At the DFT-r2SCAN level, In8 Mg1 Sn2 in C2/m, no. 12 shows a cohesive energy of 2.45 eV/atom, a states at Fermi level of 0.37 per eV per atom, an unenhanced Sommerfeld coefficient of 9.7 mJ/(mol K²), a density of 6.26 g/cm³ and a formation energy with spin-orbit coupling of 0.045 eV/atom. According to PET-OMAD-S (machine-learned potential), Ag1 Mg1 P1 in P4/nmm, no. 129 has a lowest optical phonon at the zone centre (negative if imaginary) of 65.62 cm⁻¹, a mean linear thermal expansion coefficient at 300 K of 23.81 10⁻⁶/K, a thermal expansion coefficient across the c axis at 300 K of 37.51 10⁻⁶/K, a thermal expansion coefficient along the c axis at 300 K of -3.603 10⁻⁶/K, a mean Grüneisen parameter at 300 K of 2.716 and a heat capacity at constant pressure at 300 K of 74.46 J/(mol K).